Within MS-PBEl, TaNbS4 (C2/m, No. 12) (remark: doubtful: it includes the strain energy of another functional's geometry) is found to have an energy of mixing from TaS2 and NbS2 in the P63/mmc structure of -2.914 meV/atom.